DFT results

| Crystal | Symmetry | Method | Result |
|---|---|---|---|
| Pb3Ho2Sn3S12 | Pmc21 | r2SCAN meta-GGA | hole effective mass along [001] 0.84 m_e; hole mass along the a-axis 0.97 m_e; hole effective mass along b 14 m_e |
| C7H7IO | Pca21, no. 29 | r²SCAN+rVV10 | hole effective mass along [001] 1.6 m_e; hole mass along the a-axis 19 m_e; hole effective mass along b 20 m_e |
| BaGaGeH | P3m1, no. 156 | r2SCAN meta-GGA | ab-plane hole mass 0.34 m_e; hole effective mass along [001] 1.3 m_e |
| Na2CeYSe4 | P2/m, no. 10 | r²SCAN+rVV10 | hole effective mass along b 20 m_e |